| Formula | Space group | Functional | Spin-orbit split-off energy [eV] | Spin splitting of the valence band [meV] | Valence-band spin-splitting constant [eV Å] | SOC-induced conduction-band spin splitting [meV] | Conduction-band spin-splitting coefficient α [eV Å] |
|---|---|---|---|---|---|---|---|
| GaF3 | Pm-3m, cubic | r2SCAN with spin–orbit coupling | 0.034 | 0.00 | 0.00 | 0.00 | 0.00 |
| AlLiRb2Cl6 | Fm-3m, cubic | r2SCAN with spin–orbit coupling | 0.068 | 0.00 | 0.00 | 0.00 | 0.00 |